r2SCAN+rVV10 run on K2NiVS4 in Fddd, temperature: 300 K finished: lattice thermal conductivity (a) = 1.8 W/(m K), lattice thermal conductivity (b) = 0.71 W/(m K), lattice thermal conductivity (c) = 0.50 W/(m K)
DFT-r2SCAN run on SrNiGe2 (001) in Cmcm, outermost layer SrNiGe2, subsurface SrNiGe2 finished: outer atoms move out from slab middle (Sr) = 0.16 Å, outer atoms move out from slab middle (Ni) = -0.10 Å, outer atoms move out from slab middle (Ge) = 0.04 Å